Calculated properties

V<sub>3</sub>WC<sub>4</sub> (space group #221)
functional: r2SCAN
conventional cell volume (8 atoms): 74.72 Å³

pilsenite (Bi4Te3) (space group R-3m)
functional: r2SCAN+rVV10
volume of the unit cell (hexagonal axes, 21 atoms): 729.8 Å³
volume per atom: 34.75 Å³

Rb<sub>2</sub>SnGe<sub>3</sub>O<sub>9</sub> (space group #176)
functional: r2SCAN
cell volume V (30 atoms): 464.1 Å³
volume per atom: 15.47 Å³

Na<sub>2</sub>PbF<sub>4</sub> (space group #227)
functional: r2SCAN
unit cell volume (Z = 8): 904.4 Å³